Calculations on ZnRhF6 in R-3 with r2SCAN shifted to the HSE06 gap yield a RI (long-wavelength limit) of 1.80, a clamped-ion dielectric permittivity ε(∞) of 3.25, a real part of the complex refractive index at 589 nm of 2.00, an optical birefringence (λ → ∞) of 0.068, a birefringence (λ = 589 nm) of 0.228 and a threshold energy for direct absorption of 1 per micrometer of 2.24 eV.